DFT results

Task: estimate the the study of a defect in HSE06 (with r2SCAN+rVV10's lattice and size correction) result for Bi at the Cd position (Bi_Cd) in Cd2Ge2As3P in No. 5.
Answer: distance of the deepest charge transition level from the closer band edge, calculated with HSE06 0.05 eV